- Ta₂PtTe₆ (space group C2/m, no. 12): r2SCAN+rVV10 permittivity at 633 nm (ε1) 5.0, permittivity at 633 nm (ε2) 10
- Y₅Si₃(0001) [P6₃/mcm]/Li₂Se(111) [Fm-3m] stack: r2SCAN+rVV10 shortest distance across 2.55 Å, interface dipole 0.453 eV
- Co₂NiCu₂Al₅ (space group Cm, no. 8), fixed Ru₂NiCu₂Al₅ cell: r2SCAN+rVV10 theoretical band gap 0.0 eV
- La₂HfN₂S₂ (space group I4/mmm, no. 139), positive charge carriers (holes): HSE06 + spin-orbit coupling highest power factor over relaxation time (300 K) 6.0 ×10¹⁰ W/(m K² s), highest power factor over relaxation time (600 K) 13 ×10¹⁰ W/(m K² s), highest power factor over relaxation time (900 K) 23 ×10¹⁰ W/(m K² s)